First-principles data

[r²SCAN] Ca2Pd4AuAs3 (P-4m2, no. 115): permittivity at 633 nm (ε1) = -5.9, permittivity at 633 nm (ε2) = 12
[r²SCAN] Rh2Bi3 (P6_3/mmc, no. 194): permittivity at 633 nm (ε1) = -13, permittivity at 633 nm (ε2) = 19
[r²SCAN] Mg3Ag4 (R-3): permittivity at 633 nm (ε1) = -12, permittivity at 633 nm (ε2) = 7.7
[r²SCAN] ZrRhPdIn (F-43m, no. 216): permittivity at 633 nm (ε1) = 7.5, permittivity at 633 nm (ε2) = 12